1. RhSn2/AlGaN2(000-1) Schottky junction: r²SCAN with HSE06 band edges (remark: this method failed its lab check) electron barrier 2.84 eV, hole barrier 1.34 eV
2. TaSi2/CdSe(000-1) Schottky junction: r²SCAN with HSE06 band edges (remark: this method failed a lab check: a barrier's change between two contacts on one III–V crystal; this method failed a lab check: a barrier's change between two nitrides or other such compounds on Si or Ge) electron barrier -0.11 eV, hole barrier 1.53 eV